{"compound": "CsH", "space_group": "R3m", "method": "MS1", "unit-cell volume (hexagonal axes) [Å³]": 401.4, "number of formula units Z": 6}
{"compound": "CaCdC2O6", "space_group": "R-3", "method": "PET-OMat-S (machine-learned potential)", "volume of the conventional unit cell (hexagonal axes, Z = 3) [Å³]": 371.2}
{"compound": "Ir₂TaB₄", "space_group": "Immm", "method": "GGA-PBEsol", "volume of the unit cell (Z = 2) [Å³]": 134.6}
{"compound": "MnPbF₄", "space_group": "Fdd2", "method": "PBE+U", "unit cell volume (Z = 8) [Å³]": 760.3, "volume per atom [Å³]": 15.84}
{"compound": "VTiO₄", "space_group": "Cmmm", "method": "GGA-PBE", "conventional cell volume [Å³]": 125.2, "number of formula units Z": 2}
{"compound": "3R-RhCuO₂", "method": "GGA-PBEsol", "unit cell volume (hexagonal axes, 12 atoms) [Å³]": 138.6}
{"compound": "KVO₃·H₂O", "space_group": "Pnma", "method": "r²SCAN", "unit cell volume [Å³]": 400.3, "number of formula units Z": 4}
{"compound": "RhNi₄Fe₃", "space_group": "Pmma", "method": "r²SCAN", "volume of the conventional unit cell (16 atoms) [Å³]": 184.6, "volume per atom [Å³]": 11.54}
{"compound": "MoV", "space_group": "Cmmm", "method": "GGA-PBEsol", "unit cell volume [Å³]": 56.37, "number of atoms in the cell": 4}
{"compound": "NiIBr", "space_group": "R3m", "method": "rev-vdW-DF2", "volume of the unit cell (hexagonal axes, 9 atoms) [Å³]": 234.1, "volume per atom [Å³]": 26.01}
{"compound": "Ta₃TiAg₄O₁₂", "space_group": "R3̄", "method": "r²SCAN", "unit cell volume (hexagonal axes) [Å³]": 705.0, "number of atoms in the cell": 60, "volume per atom [Å³]": 11.75}
{"compound": "Zr₂SrBaO₆", "space_group": "I4̄2m", "method": "GGA-PBE", "cell volume (20 atoms) [Å³]": 297.3}